Computed values

- L12 Ni3Ge (space group Pm-3m, cubic): hybrid DFT (HSE06) min. optical phonon freq. at Γ (imag. as negative) 157.6 cm^-1
- hexagonal Au5In (space group P-62m, hexagonal): WC average DOS within approximately ±0.2 eV of the Fermi level 0.294 states/eV per atom
- tetragonal Ca2TeSO8 (space group P-4m2, tetragonal): hybrid DFT (HSE06) calculated minimum direct band gap 5.155 eV
- tetragonal LaInBi2 (space group P4/mmm, tetragonal): r2SCAN+rVV10 wavelength of the reflectance dip 400 nm, reflectivity at the dip 48 %
- orthorhombic Ni2Rh (space group Immm, orthorhombic): DFT (r2SCAN) plasma frequency 6.04 eV, r.m.s. Fermi speed 4.71 ×10⁵ m/s, ρ0 × λ 7.50 ×10⁻¹⁶ Ω m², ωp,min 5.49 eV, max. plasma freq. 6.77 eV, resistivity × MFP along the best axis 5.48 ×10⁻¹⁶ Ω m²
- orthorhombic BiCuPdS3 (space group P2_12_12_1, orthorhombic): DFT (r2SCAN) ⟨q_Bader⟩(Bi) 1.23 e, ⟨q_Bader⟩(Cu) 0.57 e, ⟨q_Bader⟩(Pd) 0.29 e, ⟨q_Bader⟩(S) -0.69 e
- 6H-carborundum (space group P6_3mc, hexagonal), V_C defect, Wyckoff site 2b, x = 1/3, y = 2/3, z = 0.04: hybrid DFT (HSE06) (remark: further charges may be stable) ZPL for capture of a valence-band hole (initial charge state +1) 1.71 eV, Franck–Condon shift for hole capture at charge +1 0.61 eV, average vibrational quantum for hole capture by a center of charge +1 64 meV, Huang–Rhys factor (lower bound) for hole capture in the +1 charge state 9.5, classical hole capture barrier (q = +1) 0.50 eV, luminescence band maximum for radiative capture of a hole by the defect with charge +1 1.10 eV
- Al2CS (space group I-42d), S on C's site, in the growth that favours it most: r2SCAN with HSE06 band edges (remark: further charges may be stable) formation energy at the VBM for charge state +2 -2.81 eV, formation energy at the VBM for charge state +1 -0.46 eV, formation energy at the VBM for charge state 0 2.01 eV
- monoclinic C12H12N6O2 (space group P2_1/c, monoclinic): r2SCAN+rVV10 principal component of the electric field gradient at the oxygen site 18.0 ×10²¹ V/m², EFG asymmetry (O) 0.67, O quadrupolar coupling constant CQ (absolute value) 11.2 MHz, highest O NQR frequency 3.12 MHz
- monoclinic Tl2C2O4 (thallous oxalate) (space group P2_1/c, monoclinic): r2SCAN+rVV10 largest phonon frequency in the Brillouin zone 1645 cm^-1, highest LO phonon frequency at Γ 1645 cm^-1, DOS-weighted average phonon frequency ωav 484 cm^-1, Debye temperature from the mean phonon frequency 928 K, largest gap in the vibrational density of states (VDOS) 440 cm^-1, E_ZPE 89.9 meV per atom
- TiFe3Al2 (space group P4/mmm): mBEEF average DOS within approximately ±0.2 eV of the Fermi level 0.473 states/eV per atom, spin polarization near EF -52.81 %, maximum atom-resolved spin moment 1.300 μB
- BaCdSb2 (space group P4/nmm): SG4 enthalpy of formation -0.62 eV atom⁻¹